At the r2SCAN with HSE06's shift level, amorphous Te<sub>0.41</sub>Se<sub>0.28</sub>Ge<sub>0.25</sub>Si<sub>0.06</sub> (remark: a learned potential made the glass; this method failed a lab check: Tauc gap, between like materials) shows a theoretical optical band gap (Tauc) of 0.883 eV.